DFT results

zeta′-Au<sub>5</sub>Sn
functional: MACE-MPA-0 (machine-learned potential)
volume of the unit cell (hexagonal axes, 18 atoms): 342.1 Å³
volume per atom: 19.01 Å³